Calculated properties

| compound | symmetry | system | theory | remark | result |
|---|---|---|---|---|---|
| monoclinic CuSe₂Y | C2/m | (201)-oriented surface, outermost layer CuSe, subsurface Y, from the bulk band edges | DFT-HSE06 | - | surface electron affinity χ 3.09 eV |
| gallium(II) bromide | - | (001) film, ~10 Å thick, outermost Br replaced by I | rev-vdW-DF2 | - | electron affinity χ 3.95 eV |
| monoclinic Ba₂Li₃N₄Nb | C2/c | (101̄)-oriented surface, outermost layer Ba, subsurface N, from the bulk band edges | DFT-r2SCAN | - | surface electron affinity χ -0.84 eV |
| Br₂LuS₂Sc | - | neutral vacant Lu site (VLu) in a sheet, 36-site supercell | HISS | doubtful | electron affinity χ 7.44 eV |
| orthorhombic Ba₃Sb₄ | Fdd2 | (101)-oriented surface, outermost layer Sb, subsurface Sb and Ba, from the bulk band edges | r2SCAN+rVV10 | - | surface electron affinity χ 3.20 eV |
| tetragonal vanadyl molybdate | P4/n | (101)-oriented surface, outermost layer half a layer of O, subsurface O, half a layer of O and Mo, from the bulk band edges | r2SCAN+rVV10 | - | surface electron affinity χ 5.59 eV |
| tetragonal Al₂AsSb | I4̄2d | (101)-oriented surface, outermost layer half a layer of Al, subsurface As, from the bulk band edges | r2SCAN+rVV10 | - | surface electron affinity χ 3.61 eV |
| monoclinic tantalum oxynitride | C2/m | (110)-oriented surface, outermost layer O, subsurface N, from the bulk band edges | DFT-r2SCAN | - | surface electron affinity χ 4.16 eV |